Computed values

PdAlSn (F4̄3m) was studied in r²SCAN, where its lowest optical phonon frequency at Γ (imaginary shown as negative) equals 174.0 1/cm.
Ga₃Al₂N₄P (R3m) ((101̄0) plane strained biaxially by +1%, remaining dimensions unchanged) was studied in PET-OMAD-S (machine-learned potential), where its lowest optical phonon frequency at Γ (imaginary shown as negative) equals 72.17 1/cm.
ScCu2Sn3 (P6/mmm) (on the lattice of ScCu2Al3) was studied in PBEsol, where its lowest optical phonon frequency at Γ (imaginary shown as negative) equals -138.2 1/cm.
Within r²SCAN, In₆P₃NSb₂ (P3m1) is found to have a lowest optical phonon frequency at Γ (imaginary shown as negative) of 25.32 1/cm.
Within PET-OMAD-S (machine-learned potential), CSi₃ (Pmmn) is found to have a lowest optical phonon frequency at Γ (imaginary shown as negative) of 154.0 1/cm.
SrSc2O4 (Ama2) (+1% biaxial strain in the (010) plane) was studied in PBEsol, where its lowest optical phonon frequency at Γ (imaginary shown as negative) equals -44.03 1/cm, its average ε_∞ equals 3.504 and its static refractive index n(0) averaged over directions equals 1.872.
Within PBEsol, BeCdO2 (Pmn21) is found to have a lowest optical phonon frequency at Γ (imaginary shown as negative) of 66.68 1/cm.
Within MACE-MPA-0 (machine-learned potential), ZrCdIn₂ (P4/mmm) is found to have a lowest optical phonon frequency at Γ (imaginary shown as negative) of 97.31 1/cm.
Within SevenNet-l3i5 (machine-learned potential), Ta3Cr (P4/mmm) is found to have a lowest optical phonon frequency at Γ (imaginary shown as negative) of 79.21 1/cm.
In₇Sn₂ (P3̄1m) was studied in PET-OMat-S (machine-learned potential), where its lowest optical phonon frequency at Γ (imaginary shown as negative) equals 18.23 1/cm.
Within HSE06, InAl3AsSb3 (R3m) is found to have a lowest optical phonon frequency at Γ (imaginary shown as negative) of 59.10 1/cm.
CaCoMnGe₂ (I4̄m2) ((001)-plane biaxial strain: +1%) was studied in PET-OMat-S (machine-learned potential), where its lowest optical phonon frequency at Γ (imaginary shown as negative) equals 104.5 1/cm.